Calculated properties

Crystal	Space group	Theory	Result
SrCa4MgO6	#12	rigid-ion Morse (force field)	cell volume 324.1 Å³; number of atoms in the cell 24; volume per atom 13.50 Å³
NbSe2	Pa-3	r2SCAN+rVV10	cell volume (Z = 4) 261.0 Å³
Ge5SSe2Te2	#8	PBEsol	cell volume 459.3 Å³; number of formula units Z 2
BaSiCO	#156	SevenNet-0 (machine-learned potential)	cell volume 65.28 Å³; number of formula units Z 1; volume per atom 16.32 Å³
Cd2ZrTiO4S2	#107	MACE-MPA-0 (machine-learned potential)	cell volume (20 atoms) 331.0 Å³
CePt4Al4	P4/nmm	r2SCAN	cell volume 306.4 Å³; number of formula units Z 2
InGaPAs	R3m	HSE06	cell volume (hexagonal axes) 583.8 Å³; number of formula units Z 6
Os2Be	#140	PBEsol	cell volume 140.5 Å³; number of atoms in the cell 12; volume per atom 11.71 Å³